{"formula": "gray tin (Sn)", "xc": "r2SCAN meta-GGA", "unit-cell volume [Å³]": 282.9, "number of atoms in the cell": 8}
{"formula": "monoclinic ordered SrTe0.8Se0.2", "sg": "#12", "xc": "DFT (PBEsol)", "unit-cell volume [Å³]": 694.7, "number of atoms in the cell": 20}
{"formula": "stishovite (SiO2)", "sg": "#136", "xc": "BKS (force field)", "cell volume V (Z = 2) [Å³]": 45.75}
{"formula": "monoclinic Mg2MnCdS2Te2", "sg": "#8", "xc": "DFT (PBEsol)", "cell volume (32 atoms) [Å³]": 869.2, "volume per atom [Å³]": 27.16}
{"formula": "rhombohedral Hf3N", "sg": "#167", "xc": "DFT (PBEsol)", "unit cell volume (hexagonal axes, Z = 6) [Å³]": 406.3, "volume per atom [Å³]": 16.93}
{"formula": "monoclinic Co2F7", "sg": "#4", "xc": "r2SCAN meta-GGA", "volume of the conventional unit cell [Å³]": 212.4, "number of atoms in the cell": 18}
{"formula": "hexagonal Pd2AgZn6", "sg": "#189", "xc": "r²SCAN+SOC", "unit cell volume (9 atoms) [Å³]": 131.3}
{"formula": "cubic Co4Al3Fe", "sg": "#229", "xc": "DFT-LDA", "conventional cell volume (Z = 2) [Å³]": 173.1}
{"formula": "monoclinic CsBS3O11", "sg": "#14", "xc": "r2SCAN meta-GGA", "volume of the conventional unit cell (64 atoms) [Å³]": 986.2}
{"formula": "hexagonal Sr2CaAg6", "sg": "#191", "xc": "r2SCAN meta-GGA", "unit-cell volume (9 atoms) [Å³]": 229.1}
{"formula": "Pb8Se3STe4", "sg": "I4/mmm", "xc": "DFT (PBEsol)", "cell volume V [Å³]": 983.4, "number of formula units Z": 2}
{"formula": "tetragonal MgSnO2", "sg": "#99", "xc": "PBE+D3(BJ)", "cell volume [Å³]": 68.38, "number of atoms in the cell": 4}
{"formula": "tetragonal BeAg2SnTe4", "sg": "#82", "xc": "MACE-MPA-0 (machine-learned potential)", "volume of the unit cell [Å³]": 496.0, "number of formula units Z": 2, "volume per atom [Å³]": 31.00}
{"formula": "InGa5N4", "sg": "R3m", "xc": "r2SCAN meta-GGA", "cell volume V (hexagonal axes) [Å³]": 405.9, "number of formula units Z": 3}
{"formula": "tetragonal La5OsSe4", "sg": "#87", "xc": "r2SCAN meta-GGA", "unit-cell volume [Å³]": 580.2, "number of formula units Z": 2}
{"formula": "cubic ordered Hf0.5Ti0.5Cr2", "sg": "#216", "xc": "r2SCAN meta-GGA", "unit cell volume (24 atoms) [Å³]": 334.8}